Computed values

We ran DFT-PBEsol on WTi2Mo2C5 (R3m, rhombohedral) (-2.4% biaxial strain in the (0001) plane) and found that its calculated VBM–CBM gap is 0.0 eV.

When In6MoO12 (R-3, rhombohedral) is calculated with DFT-HSE06, the calculated VBM–CBM gap is 3.7 eV.

When monoclinic Ca2Nb2O7 is calculated with GW (G0W0@r²SCAN), the calculated VBM–CBM gap is 5.1 eV. In experiments on Ca2Nb2O7 (phase not stated), the band gap is 4.3 eV (powder).

We ran DFT-r2SCAN on CaZrSe3 (Pnma, orthorhombic) (on the lattice of SrZrSe3) and found that its calculated VBM–CBM gap is 0.8 eV.

When Fe2MnGa (Fm-3m, cubic) is calculated with HSE06+D3, the calculated VBM–CBM gap is 0.0 eV.

When ordered Hg0.5Zn0.5BeSe2 (I-42m, tetragonal) is calculated with DFT-HSE06, the calculated VBM–CBM gap is 2.4 eV.

We ran DFT-HSE06 on the (100) surface of BaFeSi3 (I4mm, tetragonal) (6.4 Å film) and found that its calculated VBM–CBM gap is 0.0 eV.

We ran DFT-HSE06 on BiGaAl2S6 (C2/c, monoclinic) and found that its calculated VBM–CBM gap is 2.9 eV.

We ran DFT-HSE06 on ordered PbGe0.5Sn0.5 (P3m1, trigonal) (-1.6% biaxial strain in the (0001) plane) and found that its calculated VBM–CBM gap is 0.0 eV.

When B5C2 (Cc, monoclinic) is calculated with DFT-HSE06, the calculated VBM–CBM gap is 3.1 eV.

When CsMoOBr3F2 (P-1, triclinic) is calculated with DFT-HSE06, the calculated VBM–CBM gap is 1.7 eV.

When LiBaIrH6 (F-43m) is calculated with DFT-HSE06, the calculated VBM–CBM gap is 4.5 eV.

When HgBeS2 (Pna21) is calculated with DFT-HSE06, the calculated VBM–CBM gap is 2.6 eV.

When NdZr3Ta2 (Pmm2, orthorhombic) is calculated with DFT-r2SCAN (remark: 4f levels left out), the calculated VBM–CBM gap is 0.0 eV.

We ran sX-LDA on ordered Ba0.5Sr0.5O2 (C2/m, monoclinic) and found that its calculated VBM–CBM gap is 4.8 eV.

When ScSbO4 (C2/c, monoclinic) is calculated with DFT-r2SCAN, the calculated VBM–CBM gap is 3.3 eV.